[r²SCAN] CaCsP3O9 (Pnma, #62): mean Cs Bader volume = 35.8 Å3, mean Ca Bader volume = 12.0 Å3, mean P Bader volume = 3.0 Å3, mean O Bader volume = 17.8 Å3
[r2SCAN with the coupling to phonons] V5C2 (C2/c): Sommerfeld constant γ from r2SCAN = 7.25 mJ/(mol K²)
[r²SCAN] ScBiTeO6 (P-31c, #163): bulk-to-shear modulus ratio = 2.15, longitudinal sound velocity vL = 5.87 km s⁻¹, S-wave velocity VS = 3.15 km s⁻¹, average sound velocity = 3.51 km s⁻¹, characteristic Debye temperature Θ = 439 K, amorphous limit of the lattice thermal conductivity = 1.2 W m⁻¹ K⁻¹
[r²SCAN] AgRh4La2Sb3 (P-4m2, #115): nearest-neighbour Rh–Sb distance = 2.53 Å, nearest-neighbour Rh–Ag distance = 2.67 Å, nearest-neighbour La–Rh distance = 3.31 Å
[r²SCAN] SrPt3Sn2 (P6/mmm): average volume per atom = 21 Å³ per atom
[r2SCAN+rVV10] two-layer ZrSe3 (remark: this method failed a lab check: work of separation): work of separation = 0.325 J/m2
[r2SCAN with HSE06 band edges] RuPSe (P21/c), F on Se's site: luminescence band width at 300 K for capture of an electron by the defect with charge +1 = 0.27 eV
[r²SCAN] Ti20Se19 (P1, #1): mean Ti Bader volume = 11.9 Å3, mean Se Bader volume = 24.2 Å3
[r2SCAN+rVV10] 2H-MoTe2 (P6_3/mmc, #194), +1% uniaxial strain along [11-20], other dimensions held: softest optical mode frequency at q = 0 (negative if unstable) = 22.90 cm^-1
[r2SCAN, harmonic] VO2(B) (C2/m): max. phonon freq. (r2SCAN) = 869 cm^-1, DFT (r2SCAN) frequency of the lowest-lying period-doubling lattice mode (imaginary taken as negative) = 71 cm^-1, upper edge divided by lower edge of the lowest-frequency gap in the r2SCAN phonon spectrum (set to 1 without a gap) = 1.28, volumetric heat capacity at 298 K in the harmonic approximation (r2SCAN) = 2.767 MJ/(m³·K)
[optB88-vdW] Co2Ge3 (C2/c, #15): average DOS within approximately ±0.2 eV of the Fermi level = 0.471 states/eV per atom
[r2SCAN+rVV10] ZrFr2Te3 (Cmcm, #63): mean Fr Bader volume = 47.0 Å3, mean Zr Bader volume = 16.7 Å3, mean Te Bader volume = 54.5 Å3
[r²SCAN] MnCrY2Si2C (Cm, #8): shear modulus μ = 78.9 GPa, elastic modulus (E) = 189 GPa, lateral contraction ratio ν = 0.20, density = 5.07 g/cc, K = 104 GPa, universal elastic anisotropy index = 0.33
[r2SCAN+U+rVV10 shifted to the HSE06 gap] CoMgRbCl5 (C2/c, #15): direct absorption edge (α = 1 μm⁻¹) = 4.81 eV, computed offset of the absorption onset above the band gap = 0.02 eV, direct absorption edge (α = 10 μm⁻¹) = 4.87 eV, linear absorption coefficient (direct transitions, 589 nm) = 0.00 per μm, maximum theoretical PV efficiency for a 0.5-micrometer-thick absorber (direct absorption only) = 0.0 %
[r²SCAN] AgPd5Ba8 (I-4, #82): nearest-neighbour Ba–Pd distance = 3.16 Å, nearest-neighbour Ba–Ag distance = 3.32 Å
[r2SCAN+rVV10] TiPd2Te3 (P2_1/m, #11): ΔHf = -0.6 eV atom⁻¹
[HSE] Ga2ZnS4 (R3m, #160): computed energy gap = 0.6 eV
[HSE] C14H13BClF2N3O (P-1, #2): computed smallest valence-to-conduction band separation at the same k-point = 2.31 eV, computed Eg (with SOC) = 2.21 eV
[PET-OMat-S (machine-learned potential)] In6BP4As3 (R3m, #160): softest optical mode frequency at q = 0 (negative if unstable) = 28.24 cm^-1
[r²SCAN] Hf2N2Te (P6_3/mmc, #194): ΔHf = -1.6 eV atom⁻¹
[r2SCAN+rVV10] amorphous Hf0.33Al0.3Y0.24Ta0.13O1.795 (remark: a learned potential made the glass): harmonic vibrational heat capacity per unit mass at 100 K = 0.142 kJ/(kg K), harmonic vibrational heat capacity per unit mass at 150 K = 0.219 kJ/(kg K), harmonic vibrational heat capacity per unit mass at 200 K = 0.280 kJ/(kg K), harmonic vibrational heat capacity per unit mass at 250 K = 0.328 kJ/(kg K), harmonic vibrational heat capacity per unit mass at 300 K = 0.363 kJ/(kg K), harmonic vibrational heat capacity per unit mass at 400 K = 0.409 kJ/(kg K)
[GGA-PBEsol] AuAgNi8 (P2/m, #10): formation energy referenced to the R-3m phases of Ni4Ag and Ni4Au = -6.882 meV/atom, polycrystalline Poisson's ratio ν (Hill average) = 0.331, polycrystalline longitudinal elastic wave velocity vl = 5.276 km s⁻¹, polycrystalline transverse sound velocity = 2.653 km s⁻¹, elastic-constant Debye temperature TD = 388.1 K
[r²SCAN] ZrTi3Bi2 (C2/m): Bi 6p orbital occupancy per atom = 3.7, EF-referenced center of mass of the occupied Bi 6p partial DOS = -3.25 eV
[r²SCAN] AlCdCuS3 (Cm, #8): second-order elastic constant C11 = 125 GPa, second-order elastic constant C12 = 45.7 GPa, second-order elastic constant C13 = 58.4 GPa, second-order elastic constant C22 = 122 GPa, second-order elastic constant C23 = 57.9 GPa, second-order elastic constant C33 = 114 GPa